Formula, Space group, Method, Result
MnCr2Se4, C2/m, DFT-r2SCAN, calculated least direct gap 0.95 eV
LiSr2MnH6, Fm-3m, DFT-HSE06, calculated least direct gap 3.38 eV; calculated band gap with spin-orbit coupling 3.32 eV
K3CdB5O10, P21/c, r²SCAN0, calculated least direct gap 6.84 eV
MgPt3O6, Cmmm, DFT-r2SCAN, calculated least direct gap 0.56 eV
Y11NbF36, P1, DFT-HSE06, calculated least direct gap 3.34 eV
CdHfTa2O8, C2/c, DFT-HSE06, calculated least direct gap 5.81 eV; density 8.77 g/cm³; energy above competing phases -7 meV/atom
RbK2Ni2F7, I4/mmm, DFT-HSE06, calculated least direct gap 6.30 eV
Sr2GaSbO6, I4/m, r²SCAN+rVV10, calculated least direct gap 2.34 eV